tetragonal BaClF5 (I4/mcm, No. 140), (102) slab by r2SCAN meta-GGA -> E_surf 0.13 J m-2
Au(111)/sinoite-structured Si2N2O(010) by r2SCAN+rVV10 -> metal–substrate distance 2.08 Å